Calculated properties

Li₂RhSb in F-43m by WC => computed band-gap energy 0.00 eV
a-Te₇₁As₂₉ by r2SCAN+rVV10 (remark: a learned potential made the glass) => density ρ 5.486 g/cm³, mean coordination number ⟨r⟩ 2.40, avg. bond length 2.703 Å, per-atom formation energy 0.119 eV atom⁻¹
Pd₃Te₂ in Cmcm, neutral missing Te atom, 4a site (0, 0, 0), Te-rich conditions by r²SCAN => defect formation energy (no ionic relaxation) 1.79 eV, total moment difference (final − initial) 0.0 μB
C17H14N4OS in P-1 by r2SCAN+rVV10 => energy above the convex hull 239 meV per atom, cohesive energy (E_coh) 5.13 eV atom⁻¹, density ρ 1.52 g/cm³
K₂MgF₄ in I4/mmm, n-type conduction by HSE06 + spin-orbit coupling => Seebeck coefficient α for a doping density of 1e+18/cm³ at 600 K -509 μV/K, Seebeck coefficient α for a doping density of 1e+19/cm³ at 600 K -313 μV/K, Seebeck coefficient α for a doping density of 1e+20/cm³ at 600 K -136 μV/K
La₃YSe₆ in P2₁/c by r2SCAN+rVV10 => effective hole mass along a direction tilted 6° from the normal to the a–b plane 0.30 m0, valence-band hole effective mass at an angle of 6° to a 1.6 m0, hole mass along the b-axis 2.1 m0
La5AgS8 in I-4, +1.6% biaxial strain in the (100) plane, other dimensions held by HSE06 => computed band-gap energy 2.53 eV
ScIrO4 in P21/c by r²SCAN => CBM effective mass 2.40 m0